According to DFT (r2SCAN), the (11-20) surface plane of ScBi2YO6 (R3, no. 146) (outermost layer O, subsurface O, O and YBi2Sc, from the bulk band edges) has a surface electron affinity χ of 2.7 eV.

At the SevenNet-0 (machine-learned potential) level, Si4C3Ge (Pmm2) (remark: without LO-TO splitting) shows a highest-frequency Γ mode without LO–TO splitting of 727 cm^-1.

According to PET-OMat-S (machine-learned potential), Cu2CoMgB (P4/mmm, no. 123) has a lowest optical phonon frequency at Γ (imaginary shown as negative) of -30.30 cm^-1.

According to DFT (r2SCAN), In6Ag2Ba (P4/mmm, no. 123) has an unscreened Drude plasma energy of 5.37 eV, a minimum unscreened plasma energy over polarizations of 3.50 eV, a position of the lowest plasmon resonance of 10.31 eV, a −ε′/ε″ (633 nm) of 0.79, a solar absorptance of an opaque sample of 23 % and a VLT (10 nm film) of 17 %.

According to hybrid DFT (HSE06), Ga on Al's site in amorphous Al2O3 (remark: this method failed its lab check; a learned potential made the glass) has a standard deviation of the (+1/0) charge transition level above the VBM across sites of 0.17 eV, a standard deviation of the (-1/-2) charge transition level above the VBM across sites of 0.46 eV and a standard deviation of the (0/-2) charge transition level above the VBM across sites of 0.40 eV.

At the r²SCAN+SOC level, p-type conduction in SnTiO3 (P2_1/m, no. 11) shows a S (300 K, doping 1e+18 cm⁻³) of 575 μV K⁻¹, a S (300 K, doping 1e+19 cm⁻³) of 378 μV K⁻¹, a S (300 K, doping 1e+20 cm⁻³) of 187 μV K⁻¹ and a S (300 K, doping 1e+21 cm⁻³) of 53 μV K⁻¹.

According to DFT (r2SCAN), AgAu6In (Amm2) has an absorption cross section per particle volume (C_abs/V) for a small sphere immersed in water, 400 to 700 nm of 27 μm²/μm³ and an absorption cross section per particle volume (C_abs/V) for a small sphere immersed in water, 700 to 1350 nm of 1.6 μm²/μm³.

At the DFT (r2SCAN) level, Au2EuCe (P2_1/m, no. 11) shows an on-site magnetic moment m_Ce of 1.09 μB and an on-site magnetic moment m_Eu of 6.84 μB.

At the DFT (r2SCAN) level, Zr5ScLiS8 (P3_1, no. 144) shows a volume of 19 Å³ per atom.

At the r²SCAN+U level, Ca2MgCr2O8·2H2O (P-1, no. 2) shows a 3d-projected electron count per Cr site in the occupied bands of 3.9, a VBM-referenced center of mass of the occupied Cr 3d partial DOS of -4.87 eV, a 2p-projected electron count per O site in the occupied bands of 5.0, a VBM-referenced center of mass of the occupied O 2p partial DOS of -4.20 eV, a 1s-projected electron count per H site in the occupied bands of 0.4 and a VBM-referenced center of mass of the occupied H 1s partial DOS of -8.95 eV.

At the DFT (r2SCAN) level, MoBi2O6 (I-42m, no. 121) shows an n-type DOS effective mass of 2.0 m0, an effective conduction band density of states (300 K) of 7.4e+19 per cm³, a splitting between the lowest and second-lowest conduction bands of 0.69 eV, a hole effective mass of 5.5 m0, a density-of-states mass m_d* for holes of 20 m0 and a N_v at room temperature of 2.2e+21 per cm³.

At the r²SCAN+rVV10 level, glassy NbBiOx (Nb:Bi = 71:29) (remark: a learned potential made the glass) shows an electronic contribution to the dielectric constant of 4.65 and an ε(0) of 28.1.

At the r²SCAN+U level, WNb9O25 (C2, no. 5) shows a shear modulus of elasticity of 67.5 GPa, a Young's modulus of elasticity of 178 GPa, a transverse contraction ratio of 0.32, a ρ of 4.88 g/cm³, a bulk modulus −V(∂P/∂V) of 160 GPa and a Ranganathan–Ostoja-Starzewski anisotropy index of 1.1.

According to hybrid DFT (HSE06), IrCuS4 (P2_1/c, no. 14) has a computed band gap with SOC of 0.00 eV.

According to hybrid DFT (HSE06), the (010) surface of Cu3O2F2 (P21/c) (6.0 Å film) has a mean nearest-neighbor separation of 1.877 Å, a slab thickness between the outermost nuclei of 4.674 Å and a closest atom–atom distance of 1.800 Å.

According to DFT (r2SCAN), the (001) surface plane of Au2Ag4Ba3 (C2/m, no. 12) (outermost layer Ag, subsurface Ba) has a scalar surface stress ½ Tr f (positive if tensile) of 0.4 N/m.

According to r²SCAN+rVV10, ZnSe(110) with a CaMg2N2(10-11) overlayer has a work of interfacial separation of 0.557 J/m2, a minimum distance across the interface d_min of 1.98 Å and an interfacial dipole shift of -1.56 eV.

According to DFT (r2SCAN), Zn4Rh2Mg3 (C2/m, no. 12) has a main component V_zz of the EFG tensor at Rh of -4.70 ×10²¹ V/m² and a η of the EFG at Rh of 0.28.

At the DFT (r2SCAN) level, MgTiCoRh (F-43m) (remark: metallic, and in good metals electrons carry most of the heat) shows a bulk-to-shear modulus ratio of 2.00, a longitudinal acoustic velocity of 5.78 km/s, a speed of sound (transverse waves) of 3.16 km/s, an average sound velocity of 3.53 km/s, a θ_Debye of 437 K and a minimum lattice contribution to the thermal conductivity of 1.2 W/mK.

At the DFT (r2SCAN) level, Ni9Fe2V (P4/mmm, no. 123) shows a 3d-projected electron count per V site in the occupied bands of 4.0, a centroid of the occupied V 3d PDOS (E_F = 0) of -2.84 eV, a 3d-projected electron count per Fe site in the occupied bands of 6.5, a centroid of the occupied Fe 3d PDOS (E_F = 0) of -3.90 eV, a 3d-projected electron count per Ni site in the occupied bands of 8.8 and a centroid of the occupied Ni 3d PDOS (E_F = 0) of -2.45 eV.

At the DFT (r2SCAN) level, Nb6Ta5Sb (Immm, no. 71) shows an orbital-resolved DOS at E_F for Ta 5d (eV⁻¹ per Ta atom) of 0.96, an orbital-resolved DOS at E_F for Nb 4d (eV⁻¹ per Nb atom) of 1.14, an orbital-resolved DOS at E_F for Sb 5s (eV⁻¹ per Sb atom) of 0.060 and an orbital-resolved DOS at E_F for Sb 5p (eV⁻¹ per Sb atom) of 0.18.

At the r²SCAN+rVV10 with HSE06 band edges level, a hydrogen interstitial defect (H_i) in Tb2SiCl2 (P-3m1, no. 164) (Δμ at the growth limit of lowest defect ΔH_f) shows an E_form (E_F at midgap) of 0.98 eV.

According to r²SCAN+U, vanadium sesquioxide (V2O3) (Iba2, no. 45) has a bulk-to-shear modulus ratio of 2.46, a longitudinal acoustic velocity of 8.29 km/s, a speed of sound (transverse waves) of 4.26 km/s, an average sound velocity of 4.77 km/s, a θ_Debye of 650 K and a minimum lattice contribution to the thermal conductivity of 2.0 W/mK. In experiments on V2O3 (phase not stated), the Debye temperature is 610 K (150 to 273 K, calorimetric). In experiments on V2O3 (α-Al2O3 type (trigonal), R-3c), the longitudinal speed of sound is 7.517 km/s (single crystal, 273 K, Hill average, ultrasonic pulse) and the transverse speed of sound is 4.058 km/s (single crystal, 273 K, Hill average, ultrasonic pulse).

According to r²SCAN+U shifted to the HSE06 gap, WU3Tl2O12 (P-1, no. 2) has a static refractive index n(0) of 2.06, an electronic contribution to the dielectric constant of 4.23, an index of refraction at 589 nm of 2.12, an optical birefringence (λ → ∞) of 0.039, a birefringence Δn at 589 nm of 0.039 and a ν_d of 21.